Calculated properties

NdCo9Si2 (I41/amd, tetragonal) by r²SCAN → DOS at E_F 0.70 per eV per atom
VCoRuZn (F-43m, cubic) by r²SCAN → DOS at E_F 0.17 per eV per atom
BaCuAuGe2 (I-4m2) by r²SCAN → DOS at E_F 0.35 per eV per atom
Hf4AlSnC2 (P-6m2, hexagonal) by r²SCAN → DOS at E_F 0.31 per eV per atom
La2Zn4InGa3 (P-4m2) by r²SCAN → DOS at E_F 0.28 per eV per atom
TiNiPtAl (F-43m) by r²SCAN → DOS at E_F 0.79 per eV per atom
Ba2GaGe3 (Fmmm) by r²SCAN → DOS at E_F 0.53 per eV per atom
Sc6PN2S3 (C2/m, monoclinic) by r²SCAN → DOS at E_F 0.28 per eV per atom